PBE predicts that Mn<sub>2</sub>PI [Cm] has a magnetic moment per formula unit of 0.00 μB.

HSE06+D3 gives rutile PtO<sub>2</sub> [P4<sub>2</sub>/mnm] a magnetic moment per formula unit of 0.00 μB.